Compound & Symmetry & Case & Theory & Remark & Result \\
\hline
TlCsF$_2$ & No. 12 & - & DFT-r2SCAN & - & hull distance 11 meV atom⁻¹; cohesive energy per atom 3.49 eV per atom; mass per unit volume 6.23 g/cc; ΔE$_f$ with SOC -2.322 eV per atom \\
Cd$_2$EuI$_6$ & No. 166 & - & r²SCAN+rVV10 & - & hull distance 20 meV atom⁻¹; cohesive energy per atom 2.60 eV per atom; mass per unit volume 5.52 g/cc; ΔE$_f$ with SOC -1.056 eV per atom \\
Sn$_2$Mg$_2$As$_3$P & No. 5 & $\mathrm{Li_{Mg}}$ center, at the defect's most favorable μ limit & r²SCAN+rVV10 with HSE06 band edges & - & formation energy at the VBM for charge state 0 1.49 eV; formation energy at the VBM for charge state -1 1.53 eV \\
NiNb4Te4 & Pbam & - & r²SCAN+rVV10 & - & degree of current spin polarization (negative when minority-spin dominated) 0.00 %; ω$_p$,max/ω$_p$,mid 5.0 \\
CeCr(AsO4)2 & P-3 & - & r²SCAN+U & - & number of 4s electrons per arsenic atom in filled states 0.5; occupied As 4s band center relative to the valence band maximum -9.75 eV; number of 4p electrons per arsenic atom in filled states 1.2; occupied As 4p band center relative to the valence band maximum -6.08 eV; number of 2p electrons per oxygen atom in filled states 4.9; occupied O 2p band center relative to the valence band maximum -3.82 eV \\
Ti2MnRh9 & P4/mmm & - & DFT-r2SCAN & - & maximum local spin magnetic moment μ$_{spin}$ within a sphere 3.75 Bohr magnetons \\
Immm Ti3B4(001) on Pnma YF3(010) & - & - & r²SCAN+rVV10 & this method failed a lab check: work of separation & work per unit area to separate the interface into two free surfaces 0.968 J/m2 \\
BaRbPO$_4$ & No. 62 & - & r²SCAN + SOC & - & energy separation of the spin-split valence bands 0.00 meV; linear-in-k valence-band spin-splitting parameter 0.00 eV Å; spin splitting of the conduction band 0.00 meV; conduction band spin splitting parameter α$_c$ 0.00 eV Å \\
(112) t-NbLaO$_4$ surface & - & terminated by O over 2 O & DFT-r2SCAN & - & E$_{surf}$ 1.01 J/m2 \\
AlTa$_2$C MAX phase & No. 194 & - & RPBE & - & second-order elastic constant C$_{33}$ 317 GPa; second-order elastic constant C$_{44}$ 146 GPa; second-order elastic constant C$_{66}$ 109 GPa \\
Zn$_3$AsCl$_2$I & No. 6 & - & MACE-MPA-0+D3(BJ) (machine-learned potential) & - & lowest q = 0 optical phonon frequency ν$_{opt}$ (minus sign if imaginary) 37.08 1/cm \\
NiF$_3$ & No. 148 & - & DFT-HSE06 & - & maximum absolute site-projected moment within Ni spheres 1.73 Bohr magnetons \\
Li2PtH6 & Fm-3m & Bi substituting for Pt, 1 in 8 & DFT-PBEsol & - & substitution energy 7.12 eV \\
NbInSr$_2$O$_6$ & No. 14 & $\mathrm{Cr_{Nb}}$ center & r²SCAN with HSE06 band edges & further charges may be stable & spectral width of the emission at T = 300 K (h⁺ capture, initial q = -2) 0.64 eV \\
CaFeO3 & P-1 & - & r²SCAN+U & - & ⟨q$_{Bader}$⟩(Ca) 1.63 e; ⟨q$_{Bader}$⟩(Fe) 1.89 e; ⟨q$_{Bader}$⟩(O) -1.17 e \\
MgK$_2$CsF$_5$ & No. 71 & - & DFT-r2SCAN & - & splitting of the top two valence bands 0.00 eV \\
CrGe & No. 198 & - & DFT-r2SCAN & - & mass per unit volume 7.06 g/cc; decomposition energy (negative if stable) 69 meV atom⁻¹; cohesive energy per atom 3.62 eV per atom; total DOS at the Fermi energy 0.36 per eV per atom \\
NiWF6 & R-3 & - & DFT-PBEsol & - & lowest q = 0 optical phonon frequency ν$_{opt}$ (minus sign if imaginary) 112.9 1/cm \\
NiSeO2 & P1 & - & r²SCAN+U & - & n-type DOS effective mass 2.4 m0; 300 K effective density of conduction-band states N$_C$ 9.6e+19 cm⁻³; spacing of the two lowest conduction bands in the spin channel of the CBM 0.28 eV; effective hole mass 2.1 m0; valence-band density-of-states effective mass 4.3 m0; effective density of states in the valence band at 300 K 2.3e+20 cm⁻³ \\
InIrZr$_2$ & No. 123 & - & DFT-r2SCAN & - & absorptive part of the interband relative permittivity at 3 eV 16; absorptive part of the interband relative permittivity at 5 eV 15 \\
C12H13NO8 & P-1 & - & DFT-HSE06 & - & calculated bandgap energy 4.32 eV \\
CsH$_2$F$_3$ & No. 19 & - & DFT-r2SCAN & - & B/G ratio 2.73; longitudinal sound velocity v$_L$ 2.17 km/s; v$_t$ 1.08 km/s; average elastic wave velocity v$_m$ 1.21 km/s; characteristic Debye temperature Θ 143 K; lower limit of lattice thermal conductivity 0.38 W/m-K \\
HgCu$_2$Rb$_2$Cl$_6$ & No. 12 & - & r²SCAN+rVV10 & - & splitting of the top two valence bands 0.08 eV \\
Pt$_3$Mg$_2$Sr & No. 191 & - & DFT-r2SCAN & - & visible light transmittance of a 10 nm film 36 %; spectral extent of optical hyperbolicity 0.00 eV; mean interband ε″ (800–2500 nm) 24 \\